At the HSE level, SrBePF (P4/nmm) shows a unit cell volume (8 atoms) of 130.6 Å³. According to TM, MgAl$_2$S$_4$ (P-42m, tetragonal) has a volume of the conventional unit cell of 149.0 Å³ and a number of atoms in the cell of 7.